{"compound": "LaSc3As4Te4", "space_group": "Pm, No. 6", "method": "DFT-HSE06", "excess enthalpy over a mechanical mixture of Pnma ScAsTe and Pnma LaAsTe [meV per atom]": 25.50}